DFT results

According to DFT (PBEsol), orthorhombic ScPb in Cmcm has a volume of the conventional unit cell of 195.7 Å³ and a number of atoms in the cell of 8.
At the DFT (PBEsol) level, orthorhombic CaMgNb2B8 in Immm shows a volume of the conventional unit cell of 236.2 Å³ and a number of formula units Z of 2.
At the SevenNet-0+D3(BJ) (machine-learned potential) level, monoclinic Rb2LaYO4 in P2/m shows a volume of the conventional unit cell of 146.6 Å³ and a number of atoms in the cell of 8.
According to rev-vdW-DF2, trigonal GeZrCSn in P3m1 has a volume of the conventional unit cell (Z = 2) of 162.7 Å³.
At the hybrid DFT (HSE06) level, Rb2NiPdF6 in I4/mmm shows a volume of the conventional unit cell of 322.0 Å³ and a number of atoms in the cell of 20.
According to DFT (PBEsol), monoclinic Sc4GeSe3 in P2/c has a volume of the conventional unit cell (Z = 2) of 317.6 Å³ and a volume per atom of 19.85 Å³.
At the DFT (PBEsol) level, trigonal Sn3Cd3Se5Te in P3m1 shows a volume of the conventional unit cell (Z = 1) of 299.0 Å³ and a volume per atom of 24.92 Å³.
At the SCAN+rVV10 level, fluorite-type PtAl2 in Fm-3m shows a volume of the conventional unit cell (Z = 4) of 201.0 Å³ and a volume per atom of 16.75 Å³.
According to DFT (r2SCAN), Ni2AlP in P21/c has a volume of the conventional unit cell of 195.2 Å³ and a number of formula units Z of 4.
At the BEEF-vdW level, tetragonal Ti4MoAl3 in P4/mmm shows a volume of the conventional unit cell of 129.2 Å³, a number of formula units Z of 1 and a volume per atom of 16.15 Å³.
At the DFT (r2SCAN) level, monoclinic ordered PbTe0.5Se0.5 in Cm shows a volume of the conventional unit cell of 801.4 Å³ and a number of atoms in the cell of 24.
At the hybrid DFT (HSE06) level, orthorhombic Ga3N2As in Imm2 shows a volume of the conventional unit cell (Z = 2) of 173.7 Å³.
According to DFT (r2SCAN), tetragonal Nb4Mo7Au6Si20 in I4/mmm has a volume of the conventional unit cell of 1069 Å³ and a number of formula units Z of 2.
According to r2SCAN+rVV10, FeCr2SnO6 in R3 has a volume of the conventional unit cell (hexagonal axes, Z = 3) of 313.5 Å³ and a volume per atom of 10.45 Å³.
At the DFT (r2SCAN) level, tetragonal Ta2Mo in P4/mmm shows a volume of the conventional unit cell of 102.6 Å³ and a number of formula units Z of 2.
At the BEEF-vdW level, trigonal Lu3AsS2 in P-3m1 shows a volume of the conventional unit cell (Z = 1) of 125.9 Å³.